According to r2SCAN+U, Fe3MoO6 (space group P-1) has a unit cell volume (20 atoms) of 213.2 Å³.
At the r2SCAN+U level, Co₃OF₄ (space group Imm2) shows a unit cell volume (Z = 2) of 181.0 Å³.
At the r2SCAN level, Al4NPSb2 (space group Pm) shows a unit cell volume of 169.2 Å³, a number of formula units Z of 1 and a volume per atom of 21.15 Å³.
According to r2SCAN+U, hematophanite (Pb₄Fe₃O₈Cl) has a unit cell volume (Z = 1) of 236.8 Å³.